First-principles data

When Ba2ScWO6 (space group R-3m) is calculated with r²SCAN+U, the elastic stiffness constant C11 is 296 GPa, the elastic stiffness constant C12 is 100 GPa, the elastic stiffness constant C13 is 99.8 GPa, the elastic stiffness constant C33 is 275 GPa, the elastic stiffness constant C44 is 25.5 GPa and the elastic stiffness constant C14 is 12.1 GPa.